Calculated properties

compound	space group	system	experiment	method	remark	result
GdRhSi3	I4mm	-	-	r2SCAN	-	magnetization M 0.0 μB per atom
KNb(BO3)2	R-3c	-	-	r2SCAN+rVV10	-	calculated band gap 3.2 eV
ThCuGa	I41md	-	-	r2SCAN	-	modulus of rigidity (G) 23 GPa; Young's modulus (Y) 65 GPa
Cs3CuTiS4	C2	temperature: 300	-	Boltzmann equation in r2SCAN	-	direction-averaged lattice contribution to the thermal conductivity at 300 K from Boltzmann transport theory at the r2SCAN level 0.44 W/(m K)
CuHgMnO4	Cmcm	-	-	r2SCAN	-	magnetization M 0.5 μB per atom
YSiH	I41/amd	-	-	r2SCAN	-	phonon-limited resistivity at 300 K along the most conductive direction (r2SCAN) 40.36 micro-ohm cm; ratio of the largest to the smallest principal resistivity calculated with r2SCAN 1.35; Ziman resistivity ρe-ph at T = 77 K (r²SCAN) 5.56 micro-ohm cm; temperature coefficient of resistivity (TCR) due to electron-phonon scattering at 300 K, calculated with r2SCAN 0.418 % per K; τ_Drude (300 K, r2SCAN) 14.4 fs; intraband plasma energy at the r2SCAN level 2.78 eV
Ti4Mn4H	P4/mmm	double counting: fixed, kelvin: 600	-	PBEsol+DMFT at 600 K with a fixed double counting, paramagnetic	-	gap in the paramagnetic DMFT spectral function 0.0 eV; DMFT mass enhancement 1/Z 1.6; Sommerfeld coefficient γ per formula unit from DMFT 33.4 mJ/(mol K²); largest persistent on-site moment along one axis in the paramagnetic DMFT solution 0.7 μB; largest equal-time local moment along one axis in DMFT 2.15 μB
TiSiC2	P-4m2	on the lattice of GeSiC2	-	AM05	-	electron effective mass 0.50 mₑ
K3LuV2O8	P-3m1	-	-	r2SCAN	-	enthalpy of formation -2.8 eV per atom
hcp Ru	P6_3/mmc	-	-	r2SCAN	-	DOS near EF (about ±0.2 eV) 0.743 states/eV per atom; mean Fermi velocity ⟨vF⟩ 7.293 10⁵ m/s
NaNO2	Imm2	-	-	PBEsol	-	min. optical phonon freq. at Γ (imag. as negative) 129.0 1/cm
NaLiCo2N2	P-4m2	-	-	r2SCAN	-	crystallographic density Dx 3.78 g/cm3; energy above the convex hull of competing phases 113 meV per atom; atomisation energy per atom 3.69 eV per atom; total DOS at the Fermi energy 0.73 per eV per atom
In2Cu	P-3m1	-	-	LDA	doubtful	mean Fermi velocity ⟨vF⟩ 10.57 10⁵ m/s
Ag2CuSn	I-4m2	-	-	PBE+D3	-	DOS near EF (about ±0.2 eV) 0.252 states/eV per atom
CoVReO7	Cmc2_1	-	-	r2SCAN+U	the magnetic order is undecided	magnetization M 0.3 μB per atom
hcp Hf	-	-	-	PBEsol	without LO-TO splitting	highest optical phonon frequency at Γ 105 1/cm
ErB3O6	P21	-	-	PBE	-	modulus of rigidity (G) 63 GPa; Young's modulus (Y) 159 GPa
Ba4ZnS5	C2/m	-	-	r2SCAN	-	crystallographic density Dx 4.34 g/cm3; energy above the convex hull of competing phases 41 meV per atom; atomisation energy per atom 4.55 eV per atom
TaTiC2	P4/mmm	1/1 SL	-	PBEsol	-	volume 10 Å³/atom
LiRh2Ge	Fm-3m	-	-	PBEsol with the coupling to phonons	-	Sommerfeld constant γ 2.72 mJ/(mol K²)
KGaSnO4	C2/m	-	-	r2SCAN	-	enthalpy of formation -1.9 eV per atom
NbC	P-6m2	-	NbC (Fm-3m): shear modulus 182 GPa, Young's modulus 580 GPa	PET-OMAD-S (machine-learned potential)	-	G_VRH 111.7 GPa; Young's modulus E in the Hill approximation 293.3 GPa; elastic stiffness coefficient c11 427.1 GPa; elastic stiffness coefficient c12 149.2 GPa; elastic stiffness coefficient c13 156.0 GPa; elastic stiffness coefficient c33 602.9 GPa
LaAc3Fe4O12	R32	-	-	r2SCAN linear response	-	energy width of the spin-wave dispersion from a linear-response (LR) calculation 109 meV; Curie-Weiss temperature from linear response -871 K; spin-wave speed c from linear-response exchange parameters 38.8 km/s
NbP	P-6m2	-	-	LDA	-	DOS near EF (about ±0.2 eV) 0.262 states/eV per atom; mean Fermi velocity ⟨vF⟩ 3.254 10⁵ m/s; direction-averaged Drude plasma frequency 2.366 eV; ab-plane unscreened plasma frequency 2.089 eV; Drude plasma frequency for light polarized along c 2.841 eV; (ρλ)_avg over directions 36.29 10⁻¹⁶ Ω m²